DFT results

We ran r²SCAN on trigonal Zr10GeSb6 (P-31m, No. 162) and found that its resistivity × MFP, worst axis is 36.8 ×10⁻¹⁶ Ω m².
When triclinic Pd13Al2 (P-1, No. 2) is calculated with r²SCAN, the resistivity × MFP, worst axis is 14.5 ×10⁻¹⁶ Ω m².
When monoclinic Ag2NiRhF8 (P2/m, No. 10) is calculated with r2SCAN+U, the resistivity × MFP, worst axis is 591 ×10⁻¹⁶ Ω m² and the spin polarisation of the current is 100 %.
When orthorhombic Sr3Au2Ga3 (Cmcm, No. 63) is calculated with r²SCAN, the resistivity × MFP, worst axis is 37.3 ×10⁻¹⁶ Ω m².
When orthorhombic Ca6CuZn5 (Cmmm, No. 65) is calculated with r²SCAN, the resistivity × MFP, worst axis is 15.3 ×10⁻¹⁶ Ω m².
We ran r²SCAN on orthorhombic ZrGe2 (Cmcm, No. 63) and found that its resistivity × MFP, worst axis is 55.0 ×10⁻¹⁶ Ω m².
We ran r2SCAN+rVV10 on monoclinic Rb2K3US6 (C2/m, No. 12) and found that its resistivity × MFP, worst axis is 231 ×10⁻¹⁶ Ω m² and its spin polarisation of the current is -100 %.
We ran r²SCAN on WMo2 (Cmcm) and found that its resistivity × MFP, worst axis is 8.22 ×10⁻¹⁶ Ω m².
When Sc2Pd2Ga3Ge (Cm) is calculated with r²SCAN, the resistivity × MFP, worst axis is 44.7 ×10⁻¹⁶ Ω m².
When monoclinic Na2Pd2USe4 (C2/m, No. 12) is calculated with r²SCAN, the resistivity × MFP, worst axis is 488 ×10⁻¹⁶ Ω m².
When Sr3Al2Si4 (C2/m) is calculated with r²SCAN, the resistivity × MFP, worst axis is 45.9 ×10⁻¹⁶ Ω m².
We ran r²SCAN on SrIrGa3 (Cmcm) and found that its resistivity × MFP, worst axis is 24.6 ×10⁻¹⁶ Ω m².
When hexagonal Y2CuAs2 (P63/mmc, No. 194) is calculated with r²SCAN, the resistivity × MFP, worst axis is 42.4 ×10⁻¹⁶ Ω m².
When Ba2SrPt2 (C2/m) is calculated with r²SCAN, the resistivity × MFP, worst axis is 44.1 ×10⁻¹⁶ Ω m².
When tetragonal Ba4Sb2N (I4/mmm, No. 139) is calculated with r2SCAN+rVV10, the resistivity × MFP, worst axis is 239 ×10⁻¹⁶ Ω m² and the spin polarisation of the current is -72 %.
When orthorhombic SrPd4B (Pnma, No. 62) is calculated with r²SCAN, the resistivity × MFP, worst axis is 41.7 ×10⁻¹⁶ Ω m².